Simulation summary

| crystal | space group | method | ω_max(Γ) without LO-TO splitting [cm-1] | frequency of the most intense Raman mode in the 120–400 cm⁻¹ range [cm-1] | absolute Raman efficiency of the dominant line in the 120–400 cm⁻¹ window [10⁻⁹ per cm and steradian] | Raman area ratio A_peak/A_total (strongest peak within 120–400 cm⁻¹ over full spectrum) [%] | total Raman dS/dΩ (non-LO modes, 120–400 cm⁻¹) [10⁻⁹ per cm and steradian] |
|---|---|---|---|---|---|---|---|
| Sn(OH)Cl | C2/m, #12 | r2SCAN+rVV10 | 3673 | 139 | 1185.7 | 42 | 1507.7 |